Fe15GaAl4 (P4/mmm) by r²SCAN => density of electronic states at ε_F 0.39 per eV per atom
AgZrRuRh (F-43m) by HSE => V/N 16.2 Å³ per atom
MnFe2Ni (No. 139), (001)-plane biaxial strain: +1% by GGA-PBEsol (remark: doubtful) => lowest optical-branch frequency at the BZ center (negative for an imaginary mode) 194.8 cm⁻¹
C17H20ClN (No. 4) by HSE => computed E_g 4.78 eV